Computed values

Q: What does r²SCAN+SOC give for Al5As2Sb3 [R3m]?
A: The cell volume (hexagonal axes, 30 atoms) is 802.6 Å³ and the volume per atom is 26.75 Å³.